Compound	Symmetry	Method	Result
triclinic HgIn2Se3S	P1	r2SCAN+rVV10	main component V_zz of the EFG tensor at S -7.78 ×10²¹ V/m²; asymmetry parameter η of the S EFG tensor 0.32; modulus of the sulfur nuclear quadrupole coupling e²Qq/h 13.1 MHz; highest pure quadrupole resonance frequency of sulfur 6.64 MHz
monoclinic Fr2K3H5	C2/m	r2SCAN+rVV10	main component V_zz of the EFG tensor at Fr -5.14 ×10²¹ V/m²; asymmetry parameter η of the Fr EFG tensor 0.51
orthorhombic RbGd2CuSeS3	Cmcm	DFT (r2SCAN)	main component V_zz of the EFG tensor at Rb -1.81 ×10²¹ V/m²; asymmetry parameter η of the Rb EFG tensor 0.33; modulus of the rubidium nuclear quadrupole coupling e²Qq/h 5.85 MHz; highest pure quadrupole resonance frequency of rubidium 2.98 MHz; main component V_zz of the EFG tensor at Gd 3.15 ×10²¹ V/m²; asymmetry parameter η of the Gd EFG tensor 0.23
tetragonal ZnAlSn	P4/nmm	DFT (r2SCAN)	main component V_zz of the EFG tensor at Zn -1.71 ×10²¹ V/m²; asymmetry parameter η of the Zn EFG tensor 0.00; modulus of the zinc nuclear quadrupole coupling e²Qq/h 5.04 MHz; highest pure quadrupole resonance frequency of zinc 1.51 MHz; main component V_zz of the EFG tensor at Al 0.90 ×10²¹ V/m²; asymmetry parameter η of the Al EFG tensor 0.00
orthorhombic BaMg5Al2	Immm	DFT (r2SCAN)	main component V_zz of the EFG tensor at Ba 6.59 ×10²¹ V/m²; asymmetry parameter η of the Ba EFG tensor 0.16; modulus of the barium nuclear quadrupole coupling e²Qq/h 37.6 MHz; highest pure quadrupole resonance frequency of barium 18.9 MHz; main component V_zz of the EFG tensor at Al 0.08 ×10²¹ V/m²; asymmetry parameter η of the Al EFG tensor 0.53
trigonal LaAcNi2Sb2	P-3m1	DFT (r2SCAN)	main component V_zz of the EFG tensor at Ni 5.42 ×10²¹ V/m²; asymmetry parameter η of the Ni EFG tensor 0.00; modulus of the nickel nuclear quadrupole coupling e²Qq/h 21.2 MHz; highest pure quadrupole resonance frequency of nickel 10.6 MHz; main component V_zz of the EFG tensor at Sb -4.64 ×10²¹ V/m²; asymmetry parameter η of the Sb EFG tensor 0.00
orthorhombic ordered KI0.25Br0.75	Cmmm	r2SCAN+rVV10	main component V_zz of the EFG tensor at I -1.61 ×10²¹ V/m²; asymmetry parameter η of the I EFG tensor 0.90; modulus of the iodine nuclear quadrupole coupling e²Qq/h 26.9 MHz; highest pure quadrupole resonance frequency of iodine 7.22 MHz
rhombohedral Sr6YFe(BO3)6	R-3	r2SCAN+U	main component V_zz of the EFG tensor at Fe 1.18 ×10²¹ V/m²; asymmetry parameter η of the Fe EFG tensor 0.00; main component V_zz of the EFG tensor at B 2.67 ×10²¹ V/m²; asymmetry parameter η of the B EFG tensor 0.20; modulus of the boron nuclear quadrupole coupling e²Qq/h 2.62 MHz; highest pure quadrupole resonance frequency of boron 1.32 MHz